DFT results

| compound | functional | 298 K rms displacement ⟨u_c²⟩^(1/2) of sodium atoms [angstrom] | Na RMS displacement ⊥ c at 298 K [angstrom] | 298 K rms displacement ⟨u_c²⟩^(1/2) of titanium atoms [angstrom] | Ti RMS displacement ⊥ c at 298 K [angstrom] | 298 K rms displacement ⟨u_c²⟩^(1/2) of phosphorus atoms [angstrom] | P RMS displacement ⊥ c at 298 K [angstrom] |
|---|---|---|---|---|---|---|---|
| NASICON-type NaTi2(PO4)3 | r2SCAN | 0.088 | 0.160 | 0.064 | 0.068 | 0.073 | 0.064 |